At the r2SCAN+rVV10 with HSE06 band edges level, an ε-GaSe(0001)/rhombohedral TlSbTe₂(0001) heterostructure shows a valence band offset of the film with respect to the substrate of -1.62 eV.